Task: estimate the r2SCAN meta-GGA result for Ba1 O6 Pb1 Sr1 Zr1 (#47).
Answer: unit cell volume (Z = 1) 149.5 Å³